First-principles data

| Compound | Space group | Functional | Total spin moment [μB/formula unit] |
|---|---|---|---|
| TiRh36Sn23 | R3 | r2SCAN meta-GGA | 0.00 |